Simulation summary

According to HSE12s, orthorhombic Nb₂Pd (Fmmm) ((100) plane strained biaxially by +0.5%) has a calculated band gap of 0.0 eV.
According to HSE06, trigonal H₆Mg₂Sr (P-31m) ((11-20) plane strained biaxially by -2.25%) has a calculated band gap of 4.0 eV.
At the r2SCAN level, trigonal Fe₂H₁₂Li₂LuY (P3m1) shows a calculated band gap of 1.9 eV.
At the optPBE-vdW level, NbFeNiSi2 (I-4m2) (on the lattice of ZrFeNiSi2) shows a calculated band gap of 0.0 eV.